First-principles data

CsRbCa₂P₂ (P4mm) was studied in r²SCAN+rVV10, where its cell volume per atom equals 33 Å3/atom.